When orthorhombic Cu₂HgGeS₂Te₂ (space group Fmm2) ((010) biaxial strain, ε = +0.8%) is calculated with GGA-PBEsol, the lowest optical phonon at the zone centre (negative if imaginary) is 25.24 cm⁻¹.
When tetragonal Ag₂GaBO₄ (space group I4̄) (+1.5% biaxial strain parallel to (001), zero out-of-plane strain) is calculated with HSE, the lowest optical phonon at the zone centre (negative if imaginary) is 72.03 cm⁻¹.
When orthorhombic Cs₃TaTe₂Po₂ (space group Fmm2) is calculated with r²SCAN, the lowest optical phonon at the zone centre (negative if imaginary) is 23.59 cm⁻¹.
We ran MACE-MPA-0 (machine-learned potential) on tetragonal LaPdGe₂Si (space group I4mm) ((100) biaxial strain, ε = +2%) and found that its lowest optical phonon at the zone centre (negative if imaginary) is 82.74 cm⁻¹.